Calculated properties

crystal & space group & case & functional & result \\
\hline
monoclinic Sn3Si2 & Cm & neutral silicon monovacancy (V_Si) (site 2 of 4), 30-atom cell & PBEsol & density of states within about 0.4 eV of the Fermi energy 0.259 states/eV per atom \\
BaRh2P2 & I4/mmm & - & HSE06 & density of states within about 0.4 eV of the Fermi energy 0.485 states/eV per atom \\
hexagonal CaYPd6 & P-6m2 & - & r2SCAN & density of states within about 0.4 eV of the Fermi energy 0.625 states/eV per atom \\
tetragonal Ca2Au3InGa4 & P-4m2 & cadmium substituting for gallium (Cd_Ga) (site 1 of 3), 12.5% Cd & PBEsol & density of states within about 0.4 eV of the Fermi energy 0.414 states/eV per atom \\
orthorhombic NbCoPd & Imm2 & - & vdW-DF3-opt2 & density of states within about 0.4 eV of the Fermi energy 0.885 states/eV per atom \\
Ti4GaC2 & Cmcm & neutral Ga-on-Ti antisite (14-fold site), 42-atom cell & HSE03 & density of states within about 0.4 eV of the Fermi energy 0.408 states/eV per atom \\
monoclinic Ta7VC4 & Pm & - & HSE06 & density of states within about 0.4 eV of the Fermi energy 0.195 states/eV per atom \\
rhombohedral PtCoO2 & R-3m & phosphorus substituting for cobalt (P_Co), 1 in 7 & HSE06 & density of states within about 0.4 eV of the Fermi energy 0.163 states/eV per atom; electron spin polarization in an energy window around EF 63.17 %; cell spin magnetic moment 1.556 μ_B; maximum spin magnetic moment on a single atom 0.331 μ_B \\
SrCu & Pnma & neutral Cu vacancy (site 1 of 2), 32-atom cell & HISS & density of states within about 0.4 eV of the Fermi energy 0.482 states/eV per atom \\
NiAs-type AlP(11-20) slab & - & 10.7 Å film & WC & density of states within about 0.4 eV of the Fermi energy 0.214 states/eV per atom \\
tetragonal Zr2MnCu & P4/mmm & - & BEEF-vdW & density of states within about 0.4 eV of the Fermi energy 0.895 states/eV per atom \\
tetragonal Cd2TeO & P-4m2 & - & TASK & density of states within about 0.4 eV of the Fermi energy 0.170 states/eV per atom \\